Simulation summary

tolovkite (IrSbS) (space group P213), electrons; r²SCAN + spin-orbit coupling; thermopower S with 1e+18 carriers/cm³ at 900 K: -820 uV/K; thermopower S with 1e+19 carriers/cm³ at 900 K: -625 uV/K; thermopower S with 1e+20 carriers/cm³ at 900 K: -427 uV/K; thermopower S with 1e+21 carriers/cm³ at 900 K: -232 uV/K
C5H6O6U (space group P21/c); r²SCAN+rVV10; total magnetic moment per atom: 0.00 μ_B/atom
IrRh2LaB (space group #123); r2SCAN meta-GGA; plasma frequency ω_p: 3.90 eV; √⟨v_F²⟩: 3.79 ×10⁵ m/s; product of resistivity and mean free path: 14.4 ×10⁻¹⁶ Ω m²; plasma frequency along the direction where it is lowest: 3.88 eV; highest plasma frequency ω_p in any direction: 3.91 eV; product of resistivity and electron mean free path along the most favourable axis: 13.7 ×10⁻¹⁶ Ω m²
PdVS2 (space group #166); PET-OMat-S (machine-learned potential); polycrystalline shear modulus in the Voigt-Reuss-Hill approximation: 49.78 GPa; polycrystalline Young's modulus (Hill): 129.6 GPa; elastic tensor component C11: 153.9 GPa; elastic tensor component C12: 48.50 GPa; elastic tensor component C13: 65.79 GPa; elastic tensor component C33: 408.9 GPa
Ra2InNbO6 (space group Fm-3m); r²SCAN shifted to the HSE06 gap; lowest photon energy with direct absorption coefficient α_dir ≥ 10 μm⁻¹: 5.44 eV; coefficient of direct absorption for 589 nm light: 0.00 per μm; maximum theoretical PV efficiency for a 0.5-micrometer-thick absorber (direct absorption only): 0.0 %
IrCoWV (space group #47); r2SCAN meta-GGA; V_zz at the Co nucleus: 2.49 ×10²¹ V/m²; cobalt electric field gradient (EFG) asymmetry parameter: 0.34; magnitude of the Co quadrupole coupling constant: 25.3 MHz; highest ν_NQR(Co): 5.35 MHz
V2ScO6 (space group #8); r²SCANh; heat of formation: -2.95 eV/atom
Ga2Ir3Sr (space group #191); SG4; V/N: 17.5 Å³/atom
NbWTiC3 (space group #156); DFT (PBEsol); compression modulus: 324 GPa
amorphous Fe0.71Ta0.2C0.09; r2SCAN meta-GGA (remark: a learned potential made the glass); harmonic specific heat at 500 K: 0.312 J g⁻¹ K⁻¹; harmonic specific heat at 600 K: 0.316 J g⁻¹ K⁻¹
CaScO4B (space group #62); r2SCAN meta-GGA; energy above the hull (EAH): 0.0 meV atom⁻¹; atomization energy per atom: 6.74 eV/atom; mass density: 3.29 g/cm³
Tb3WO6(BO3) (space group P63); r2SCAN meta-GGA; energy offset between the first and second valence bands: 0.00 eV
Sr2YAlTe5 (space group Cmc21), Zr on Y's site; HSE06 hybrid DFT (remark: further charges may be stable); (+/0) CTL above the VBM: 1.22 eV; (+/0) CTL below the CBM: 0.55 eV
UPa2LiO8 (space group #22); r2SCAN meta-GGA; local magnetic moment on U: 0.87 Bohr magnetons
SrWN3 (space group P21/c); r²SCAN+rVV10; total magnetic moment per atom: 0.00 μ_B/atom
Ge(PO4)F (space group Pnma), holes; HSE06 + spin-orbit coupling; thermopower S with 1e+18 carriers/cm³ at 600 K: 795 uV/K; thermopower S with 1e+19 carriers/cm³ at 600 K: 596 uV/K; thermopower S with 1e+20 carriers/cm³ at 600 K: 398 uV/K; thermopower S with 1e+21 carriers/cm³ at 600 K: 199 uV/K
GaNiBi2O6 (space group #146), at 300 kelvin; r²SCAN+U; cubic anharmonic force as a percentage of the harmonic force at classical thermal displacements: 17; four-phonon percentage of the total scattering rate of heat-carrying phonons: 6; 100 × κ_C/(κ_P + κ_C): 10
lüneburgite (Mg3[BPO4(OH)3]2·6H2O), free carriers (electrons); r²SCAN + spin-orbit coupling; maximum PF/τ at room temperature: 3.0 ×10¹⁰ W/(m K² s); maximum PF/τ at 600 K: 8.3 ×10¹⁰ W/(m K² s); maximum PF/τ at 900 K: 14 ×10¹⁰ W/(m K² s)
AuAg5Se3 (space group #2); r2SCAN meta-GGA; N(E_F) with SOC: 0.03 per eV per atom
vanadyl molybdate (space group #85); B3LYP (remark: in its own antiferromagnetic order); total magnetic moment per atom: 0.00 μ_B/atom
Ga8Ag3Y3 (space group #71); r2SCAN meta-GGA; unscreened Drude plasma energy: 3.03 eV; lowest unscreened intraband plasma energy over electric-field directions: 2.33 eV; lowest plasmon excitation energy: 13.64 eV; absorptance averaged over the solar spectrum in the opaque limit: 40 %; daylight transmittance of a 10 nm film: 15 %; hyperbolic bandwidth: 0.00 eV
Cu3PO4 (space group P-3m1), (10-12) surface, ending in 2 Cu (out of Cu2O2) over O, 2 O (out of Cu2O2) and Cu, from the bulk band edges; HSE06 hybrid DFT; surface ionization potential: 5.64 eV
Np3ScRb2O12 (space group #166); r2SCAN meta-GGA; calculated bandgap: 0.00 eV
NiHg4F10 (space group #12); r²SCAN+U; energy above the hull (EAH): 62 meV atom⁻¹; mass density: 8.58 g/cm³; formation energy with SOC: -1.684 eV/atom
C12H12N2O5 (space group #2); r²SCAN+rVV10; per-atom electron population of the occupied N(2p) states: 2.7; VBM-referenced center of mass of the occupied N 2p partial DOS: -6.17 eV
a-Y0.8Sm0.2O1.5/gallium nitride interface; r2SCAN meta-GGA (remark: a learned potential made the glass); density of the dielectric: 5.40 g/cm³; ion-clamped dielectric constant of the insulator: 3.84
GaCuFe2 (space group #123); r2SCAN meta-GGA; mean Bader atomic volume of iron: 11.7 Å3; mean Bader atomic volume of copper: 12.3 Å3; mean Bader atomic volume of gallium: 13.0 Å3
WCr2CuO8 (space group #65); r²SCAN+U; absolute local spin moment on Cu including SOC: 0.76 Bohr magnetons; absolute local spin moment on Cr including SOC: 1.90 Bohr magnetons; net μ_spin (SOC): 3.00 μB per formula unit
germanium disulfide (space group #137), substitutional F on the S site, growth conditions most conducive to defect formation; r²SCAN+rVV10 with HSE06 band edges; energy of formation for net charge +1 with the electron chemical potential at the VBM: 0.19 eV; energy of formation for net charge 0 with the electron chemical potential at the VBM: 1.09 eV; energy of formation for net charge -1 with the electron chemical potential at the VBM: 2.45 eV
KEuPSe4 (space group P21/m); optB86b-vdW; heat of formation: -1.00 eV/atom
IrPdTeO6 (space group #163); HSE06 hybrid DFT; calculated minimum direct band gap: 0.63 eV
HfSi2O6 (space group #15); r2SCAN meta-GGA; V_zz at the Hf nucleus: -11.4 ×10²¹ V/m²; hafnium electric field gradient (EFG) asymmetry parameter: 0.82; magnitude of the Hf quadrupole coupling constant: 930 MHz; highest ν_NQR(Hf): 185 MHz; V_zz at the Si nucleus: 2.28 ×10²¹ V/m²; silicon electric field gradient (EFG) asymmetry parameter: 0.42